RbRh(SO<sub>4</sub>)<sub>2</sub> in C2/m
functional: r²SCAN
E<sub>form</sub>: -1.49 eV/atom

Sc5Sn3Si in P63/mcm
functional: r²SCAN
E<sub>form</sub>: -0.77 eV/atom

LiCaZnF<sub>6</sub> in P312
functional: mBEEF
E<sub>form</sub>: -2.91 eV/atom

CuFe<sub>2</sub>V<sub>3</sub>O<sub>12</sub> in P-1
functional: r2SCAN+U
E<sub>form</sub>: -1.88 eV/atom